Computed values

crystal & space group & functional & result \\
\hline
MgAl$_{2}$Te$_{2}$Se$_{2}$ & P1, No. 1 & r²SCAN+rVV10 & effective mass of holes at an angle of 23° to [01$\bar{1}$] 0.56 mₑ; effective mass of holes at an angle of 25° to [111] 2.4 mₑ; effective mass of holes at an angle of 15° to [1$\bar{1}$$\bar{1}$] 2.8 mₑ \\
KIn$_{2}$Sn$_{2}$Br$_{7}$ & Imm2, No. 44 & r²SCAN+rVV10 & hole effective mass along [100] 0.17 mₑ; m$_{h}$* (∥ c) 5.4 mₑ \\
Os2NBr8 & P-1 & r²SCAN+rVV10 & effective mass of holes at an angle of 17° to [1$\bar{1}$0] 1.3 mₑ; effective mass of holes at an angle of 10° to [10$\bar{1}$] 2.7 mₑ; effective mass of holes at an angle of 4° to [111] 9.0 mₑ \\
germanium monoxide (GeO) & I4/m, No. 87 & r²SCAN+rVV10 & ab-plane hole mass 0.99 mₑ; m$_{h}$* (∥ c) 1.1 mₑ \\
Tl$_{3}$Pm$_{2}$TbTe$_{6}$ & C2/m, No. 12 & r²SCAN+rVV10 & out-of-plane hole effective mass (⊥ ab) 0.18 mₑ; hole effective mass along [100] 0.25 mₑ; effective mass of holes in the b direction 0.25 mₑ \\
KCd4V3O12 & Cc & r2SCAN & hole mass 2° off the a-axis 2.9 mₑ; hole effective mass at 2° from the normal to the ab plane 4.1 mₑ; effective mass of holes in the b direction 6.5 mₑ \\
NaBi$_{3}$O$_{2}$(PO$_{4}$)$_{2}$ & P1, No. 1 & r2SCAN & effective mass of holes at an angle of 20° to [1$\bar{1}$0] 1.4 mₑ; hole effective mass m$_{h}$* at 7° from [001] 5.4 mₑ; m* of holes at 14° from the normal to (100) 10 mₑ \\
Na4IrSbO6 & C2 & r2SCAN & effective mass of holes in the b direction 7.1 mₑ; effective mass of holes at an angle of 4° to [10$\bar{1}$] 7.4 mₑ; effective mass of holes at an angle of 2° to [101] 11 mₑ \\
CsRbFe$_{2}$Se$_{4}$ & C2, No. 5 & r²SCAN+rVV10 & hole effective mass m$_{h}$* at 12° from [001] 0.63 mₑ; effective mass of holes in the b direction 1.1 mₑ; m* of holes at 12° from the normal to (100) 4.2 mₑ \\
Rb$_{2}$ZrI$_{4}$Br$_{2}$ & I4/mmm, No. 139 & r²SCAN+rVV10 & ab-plane hole mass 0.62 mₑ; m$_{h}$* (∥ c) 23 mₑ \\
C$_{10}$H$_{14}$O$_{4}$ & C2, No. 5 & r²SCAN+rVV10 & effective mass of holes normal to the (100) plane 3.6 mₑ; effective mass of holes in the b direction 12 mₑ; m$_{h}$* (∥ c) 23 mₑ \\
BaPb$_{5}$S$_{6}$ & C2/m, No. 12 & r²SCAN+rVV10 & hole effective mass m$_{h}$* at 6° from [001] 0.32 mₑ; m* of holes at 6° from the normal to (100) 0.40 mₑ; effective mass of holes in the b direction 0.52 mₑ \\
Cs5Br2Cl3 & C2/m & r²SCAN+rVV10 & effective mass of holes in the b direction 4.2 mₑ; hole mass 7° off the a-axis 18 mₑ \\
HgInGaSe4 & I-4 & r²SCAN+rVV10 & ab-plane hole mass 0.71 mₑ; m$_{h}$* (∥ c) 0.75 mₑ \\
Rb$_{3}$BS$_{3}$ & P2$_{1}$/c, No. 14 & r²SCAN+rVV10 & hole mass 13° off the a-axis 3.6 mₑ; effective mass of holes in the b direction 10 mₑ; hole effective mass at 13° from the normal to the ab plane 13 mₑ \\
MnBC$_{5}$O$_{5}$Cl$_{2}$ & Fdd2, No. 43 & r²SCAN+U+rVV10 & m$_{h}$* (∥ c) 34 mₑ \\